Calculated properties

formula & space group & system & theory & result \\
\hline
Ba4Mn3TiO12 & R-3m & - & r²SCAN+U & root mean square atomic displacement (O, ∥ c, 298 K) 0.077 angstrom; O RMS displacement ⊥ c at 298 K 0.077 angstrom \\
RbNaCN2 & P2/c & - & r2SCAN & mean Rb Bader volume 28.0 Å^3; mean Na Bader volume 8.8 Å^3; mean C Bader volume 7.1 Å^3; mean N Bader volume 21.2 Å^3 \\
m-ZrO2 & - & N-for-O substitution next to a Mg-for-Zr substitution & r2SCAN & charge-state transition level (+3/+2) referenced to the VBM 0.74 eV; charge-state transition level (+2/+1) referenced to the VBM 1.27 eV; charge-state transition level (+1/0) referenced to the VBM 1.56 eV; charge-state transition level (0/−3) referenced to the VBM 1.76 eV \\
CrMo2Se4S2 & Pc & - & r²SCAN+rVV10 & E_f -0.72 eV atom⁻¹ \\
NaSbSe2 & R-3m & - & HSE06 & lowest optical-branch frequency at the BZ center (negative for an imaginary mode) 34.58 1/cm \\
Mn2ZrTe4 & C2/m & - & r²SCAN+rVV10 & number of electrons in occupied 3d states per Mn atom 5.4; normalized first moment of the occupied Mn 3d projected density of states about EF -3.42 eV; number of electrons in occupied 4d states per Zr atom 2.9; normalized first moment of the occupied Zr 4d projected density of states about EF -2.88 eV; number of electrons in occupied 5s states per Te atom 1.8; normalized first moment of the occupied Te 5s projected density of states about EF -11.33 eV \\
SmRu2 & P63/mmc & - & r2SCAN & mean Sm Bader volume 16.9 Å^3; mean Ru Bader volume 18.7 Å^3 \\
Fe2Pd(P2O7)2 & P2_1/c & - & r²SCAN+U shifted to the HSE06 gap & optical absorption edge at 1 μm⁻¹ (direct transitions only) 3.38 eV; calculated absorption edge offset above Eg 0.00 eV; optical absorption edge at 10 μm⁻¹ (direct transitions only) 3.54 eV; coefficient of direct absorption for 589 nm light 0.00 per μm; η_max of an ideal 0.5 μm thick solar cell (direct transitions only) 1.8 % \\